crystal	space group	method	remark	ratio of bulk modulus to shear modulus	longitudinal sound velocity [km/s]	transverse wave speed c_T [km/s]	average sound velocity [km/s]	Θ_D [K]	minimum lattice thermal conductivity [W/(m K)]
hexagonal Ca3Ag3Sb2P	P-62m	DFT (r2SCAN)	metallic, and in good metals electrons carry most of the heat	1.68	4.31	2.48	2.76	287	0.63